Compound & Space group & System & Functional & Remark & Result \\
\hline
InGaZnO$_4$ & P2/m & complex formed by an In vacancy and a H interstitial ($\mathrm{V_{In}}$–$\mathrm{H_{i}}$), an ordered alloy & r2SCAN & the host may rearrange around v_In–H_i(+1) & E(-/+) - E$_{VBM}$ -0.02 eV \\
ScVO$_3$ & R$\bar{3}$ & - & r²SCAN+U & - & hydrostatic pressure coefficient of the energy gap -10.2 meV/GPa; theoretical volumetric deformation potential of the energy gap 2.07 eV; theoretical slope of the minimum direct gap vs. ln(V/V$_0$) 1.84 eV; logarithmic volume derivative of the magnetic moment 0.11; K 202 GPa \\
RbSbB2O6 & Cc & - & r2SCAN & - & max. EO coefficient r$_{ij}$ 0.80 pm/V; maximum electro-optic figure of merit n³r 3.72 pm/V; maximum electro-optic figure of merit n³r/ε (ε along the field) 0.55 pm/V \\
Pb$_3$SnO$_6$ & R$\bar{3}$ & - & AM05 & - & E$_f$ -1.09 eV/atom \\